First-principles data

compound	symmetry	functional	result
LiCu3TiTe4	P-43m	r²SCAN+rVV10	cell volume 221.0 Å³; number of formula units Z 1
IrLi3N	Pm-3m	PBEsol	volume of the unit cell (Z = 1) 54.49 Å³; volume per atom 10.90 Å³
LiTl2Pu3O12	C2/m, no. 12	r²SCAN+U	unit-cell volume 608.0 Å³; number of formula units Z 2
HfVN2	P4/mmm, no. 123	SevenNet-0 (machine-learned potential)	unit-cell volume 42.07 Å³; number of formula units Z 1; volume per atom 10.52 Å³